DFT results

At the r2SCAN+rVV10 level, Cl₂F₄NpRb₂ (No. 12) shows a cell volume V of 445.7 Å³, a number of atoms in the cell of 18 and a volume per atom of 24.76 Å³.
According to PBEsol, MgPt (No. 221) has a cell volume (2 atoms) of 30.70 Å³ and a volume per atom of 15.35 Å³.
At the r2SCAN+rVV10 level, Mo₃Na₄O₁₄W (No. 36) shows a unit cell volume (88 atoms) of 1231 Å³ and a volume per atom of 13.99 Å³.
At the PBEsol level, AsPdS₄V₂ (No. 164) shows a unit cell volume of 127.7 Å³ and a number of formula units Z of 1.
At the r2SCAN level, Al₂CaO₇Sb₂ (No. 155) shows a volume of the unit cell (hexagonal axes) of 546.1 Å³ and a number of atoms in the cell of 36.
At the r2SCAN level, Ag₆F₁₂Si (No. 148) shows a unit cell volume (hexagonal axes) of 819.7 Å³ and a number of atoms in the cell of 57.
At the r2SCAN+D3(BJ) level, Pd₃Sc₂Sn₂ (No. 160) shows a cell volume V (hexagonal axes, 21 atoms) of 395.8 Å³ and a volume per atom of 18.85 Å³.
At the PET-OMat-S+D3(BJ) (machine-learned potential) level, Cu₂MgTe₄Ti (No. 121) shows a unit cell volume of 446.6 Å³ and a number of formula units Z of 2.
According to MEAM (force field), CoFe₄Ni₂ (No. 166) has a volume of the conventional unit cell (hexagonal axes, Z = 3) of 243.8 Å³.
According to EAM (force field), NiPtCo2Al8 (P422) (remark: doubtful: it relaxed to a cell whose proportions differ from the given one's by over 8%) has a volume of the conventional unit cell of 191.5 Å³ and a number of formula units Z of 1.
At the PBEsol level, BrCl₅CsTiTl (No. 44) shows a unit cell volume (Z = 2) of 511.8 Å³ and a volume per atom of 28.44 Å³.
According to MACE-MPA-0 (machine-learned potential), Rb2TeBr5Cl (I4mm) has a unit cell volume (18 atoms) of 677.3 Å³.
At the r2SCAN level, CoGeMn₂Th (No. 107) shows a cell volume V of 179.6 Å³, a number of atoms in the cell of 10 and a volume per atom of 17.96 Å³.
According to r2SCAN, Cu₃InSe₂ (No. 12) has a unit cell volume (Z = 4) of 469.3 Å³.
At the AM05 level, rock-salt CaS (Fm-3m) shows a volume of the conventional unit cell of 180.3 Å³ and a number of atoms in the cell of 8.
According to r2SCAN+rVV10, C₃CrNbSc₂ (No. 63) has a cell volume (Z = 4) of 352.0 Å³.
According to r2SCAN+rVV10, Bi₂Ra₂Zn (No. 72) has a unit cell volume of 796.8 Å³ and a number of formula units Z of 4.
At the PBEsol level, Sn6Se5Te (P-3m1) shows a cell volume V (12 atoms) of 324.8 Å³.
According to PBEsol, NaLiAg2In4S8 (C2) has a cell volume of 772.6 Å³ and a number of formula units Z of 2.
At the r2SCAN+rVV10 level, In₂Te (No. 164) shows a cell volume (3 atoms) of 90.42 Å³ and a volume per atom of 30.14 Å³.
According to PET-MAD-S 1.6 (machine-learned potential), C₄TiW₃ (No. 35) has a cell volume of 167.9 Å³, a number of atoms in the cell of 16 and a volume per atom of 10.49 Å³.
According to MACE-MPA-0 (machine-learned potential), BCoPt (No. 46) has a volume of the unit cell (Z = 4) of 126.9 Å³ and a volume per atom of 10.57 Å³.
According to r2SCAN, B₁₂BeH₁₂ (No. 15) has a unit cell volume of 977.0 Å³ and a number of formula units Z of 4.
At the PET-OMAD-S (machine-learned potential) level, zinc-blende BP (F-43m) shows a volume of the conventional unit cell of 92.30 Å³ and a number of atoms in the cell of 8.